orthorhombic Ag₅PTe₂Se₄ (Amm2) | r²SCAN+rVV10 | unit cell volume (Z = 2) 589.9 Å³ | volume per atom 24.58 Å³